Simulation summary

GeO6Sr4 (space group R-3c, rhombohedral), compare: mixture | LDA against the same mixture | ΔE_LDA vs. competing-phase mixture 49 meV/atom
LiRuIn2 (space group Fm-3m), compare: mixture | LDA against the same mixture | ΔE_LDA vs. competing-phase mixture 34 meV/atom
TaSCl3 (space group P-1), compare: mixture | LDA against the same mixture | ΔE_LDA vs. competing-phase mixture 39 meV/atom
CaNi5Si3 (space group Cmcm, orthorhombic), compare: mixture | LDA against the same mixture | ΔE_LDA vs. competing-phase mixture -3 meV/atom
CuSb3Zr2 (space group P-4m2, tetragonal), compare: mixture | LDA against the same mixture | ΔE_LDA vs. competing-phase mixture 72 meV/atom
AlCZr2 MAX phase (space group P63/mmc, hexagonal), compare: mixture | LDA against the same mixture | ΔE_LDA vs. competing-phase mixture 25 meV/atom
CaCu5-type Ir5Th, compare: mixture | LDA against the same mixture | ΔE_LDA vs. competing-phase mixture 50 meV/atom
AlCeNi (space group P-62m, hexagonal), compare: mixture | LDA against the same mixture | ΔE_LDA vs. competing-phase mixture -44 meV/atom
ILa2O2 (space group P4/nmm, tetragonal), compare: mixture | LDA against the same mixture | ΔE_LDA vs. competing-phase mixture 69 meV/atom